DFT results

With r2SCAN+rVV10, we obtain for PdSeO$_{3}$ (space group C2/m) an average frequency-normalised phonon broadening at 300 K from r2SCAN including dispersion interactions of 2.0 %, a ratio of the largest to the smallest principal lattice thermal conductivity at 300 K in r2SCAN with van der Waals interactions of 4.5, a r2SCAN BTE mean free path Λ$_{50}$ at 50% thermal conductivity accumulation at 300 K of 17.7 nm, a lattice contribution to the thermal conductivity at 300 K (directional average, single isotope per element, r2SCAN + BTE) of 4.34 W m⁻¹ K⁻¹, a Γ$_{4ph}$/Γ$_{total}$ of heat-carrying phonons at 300 K (r2SCAN, BTE) of 18 % and a lattice thermal conductivity along the most conductive direction at 300 K (dispersion-corrected r2SCAN) of 7.8 W m⁻¹ K⁻¹.